Simulation summary

formula; space group; case; functional; remark; result
K3Ag3As2 (potassium silver arsenide); R-3m; C substituting for As; r²SCAN+rVV10 with HSE06 band edges; -; "zero phonon line (hole capture at charge -1) 1.04 eV; relaxation energy (hole capture at charge -1) 0.27 eV; mean phonon energy (hole capture at charge -1) 28 meV; lower bound on the Huang Rhys factor (hole capture at charge -1) 9.6; classical barrier to nonradiative capture (hole capture at charge -1) 0.57 eV; emission peak if radiative (hole capture at charge -1) 0.78 eV"
Li8Nb2O9; P-1; Li vacancy, site 2i at 0.45 0.12 0.26; r²SCAN with HSE06 band edges; -; "zero phonon line (electron capture at charge 0) 3.48 eV; relaxation energy (electron capture at charge 0) 1.66 eV; mean phonon energy (electron capture at charge 0) 62 meV; lower bound on the Huang Rhys factor (electron capture at charge 0) 26.9; classical barrier to nonradiative capture (electron capture at charge 0) 0.50 eV; emission peak if radiative (electron capture at charge 0) 1.82 eV"
rutile SnO2; P42/mnm; Ba on Sn's site; r²SCAN with HSE06 band edges; further charges may be stable; "zero phonon line (hole capture at charge -2) 1.88 eV; relaxation energy (hole capture at charge -2) 0.48 eV; mean phonon energy (hole capture at charge -2) 51 meV; lower bound on the Huang Rhys factor (hole capture at charge -2) 9.4; classical barrier to nonradiative capture (hole capture at charge -2) 1.04 eV; emission peak if radiative (hole capture at charge -2) 1.41 eV"
Cs3Tb2DyS6; C2/m; Mg on Tb's site; r²SCAN+rVV10 with HSE06 band edges; -; "zero phonon line (electron capture at charge 0) 2.35 eV; relaxation energy (electron capture at charge 0) 0.81 eV; mean phonon energy (electron capture at charge 0) 25 meV; lower bound on the Huang Rhys factor (electron capture at charge 0) 32.3; classical barrier to nonradiative capture (electron capture at charge 0) 0.73 eV; emission peak if radiative (electron capture at charge 0) 1.54 eV"
KLaS2 (potassium lanthanum sulfide); R-3m; Mg substituting for La; r²SCAN+rVV10 with HSE06 band edges; -; "zero phonon line (electron capture at charge 0) 2.50 eV; relaxation energy (electron capture at charge 0) 1.03 eV; mean phonon energy (electron capture at charge 0) 25 meV; lower bound on the Huang Rhys factor (electron capture at charge 0) 42.2; classical barrier to nonradiative capture (electron capture at charge 0) 0.52 eV; emission peak if radiative (electron capture at charge 0) 1.46 eV"
wurtzite BeTe; P63mc; Te self-interstitial; r²SCAN with HSE06 band edges; -; "zero phonon line (hole capture at charge -2) 2.18 eV; relaxation energy (hole capture at charge -2) 0.63 eV; mean phonon energy (hole capture at charge -2) 25 meV; classical barrier to nonradiative capture (hole capture at charge -2) 0.96 eV; emission peak if radiative (hole capture at charge -2) 1.55 eV; emission width at 300 K (hole capture at charge -2) 0.44 eV"
CdCON2H4Cl2; P-1; In on Cd's site; r²SCAN+rVV10 with HSE06 band edges; further charges may be stable; "zero phonon line (hole capture at charge -1) 3.37 eV; relaxation energy (hole capture at charge -1) 1.29 eV; mean phonon energy (hole capture at charge -1) 42 meV; lower bound on the Huang Rhys factor (hole capture at charge -1) 30.6; classical barrier to nonradiative capture (hole capture at charge -1) 0.84 eV; emission peak if radiative (hole capture at charge -1) 2.09 eV"
beta-CdP2; P43212; Ge substituting for P, site 8b at 0.19 0.71 0.43; r²SCAN with HSE06 band edges; -; "zero phonon line (electron capture at charge 0) 1.35 eV; relaxation energy (electron capture at charge 0) 0.17 eV; mean phonon energy (electron capture at charge 0) 24 meV; lower bound on the Huang Rhys factor (electron capture at charge 0) 7.1; classical barrier to nonradiative capture (electron capture at charge 0) 2.05 eV; emission peak if radiative (electron capture at charge 0) 1.18 eV"
Ga4SiO8; C2/m; Ga on Si's site; r²SCAN with HSE06 band edges; further charges may be stable; "zero phonon line (electron capture at charge 0) 3.33 eV; relaxation energy (electron capture at charge 0) 1.34 eV; mean phonon energy (electron capture at charge 0) 68 meV; lower bound on the Huang Rhys factor (electron capture at charge 0) 19.7; classical barrier to nonradiative capture (electron capture at charge 0) 0.74 eV; emission peak if radiative (electron capture at charge 0) 2.00 eV"
Sr2MgH6 (strontium magnesium hydride); P-3m1; Mg-on-Sr antisite; r²SCAN with HSE06 band edges; -; "zero phonon line (hole capture at charge -1) 3.36 eV; relaxation energy (hole capture at charge -1) 1.37 eV; mean phonon energy (hole capture at charge -1) 63 meV; lower bound on the Huang Rhys factor (hole capture at charge -1) 21.9; classical barrier to nonradiative capture (hole capture at charge -1) 0.71 eV; emission peak if radiative (hole capture at charge -1) 1.98 eV"
Ge2P2S6; Pc; P vacancy, site 2a at 0.83 0.14 0.23; r²SCAN+rVV10 with HSE06 band edges; further charges may be stable; "zero phonon line (electron capture at charge +1) 1.50 eV; classical barrier to nonradiative capture (electron capture at charge +1) 0.01 eV"
Ga7AlSb8 (gallium aluminum antimonide); F-43m; Sb-on-Al antisite; r²SCAN+rVV10 with HSE06 band edges; further charges may be stable; "zero phonon line (electron capture at charge +2) 0.58 eV; relaxation energy (electron capture at charge +2) 0.10 eV; mean phonon energy (electron capture at charge +2) 17 meV; lower bound on the Huang Rhys factor (electron capture at charge +2) 6.0; classical barrier to nonradiative capture (electron capture at charge +2) 0.60 eV; emission peak if radiative (electron capture at charge +2) 0.49 eV"